Calculated properties

r2SCAN meta-GGA predicts that P on Si's site next to Sb on Si's site in zinc-blende SiGe (F-43m) (an ordered alloy) (remark: P_Si(+1) can rearrange into a lower defect) has a pair binding energy (positive means attraction) for P_Si (q = +1) + Sb_Si (q = +1) ⇌ (P_Si-Sb_Si) (q = +2) of -0.27 eV.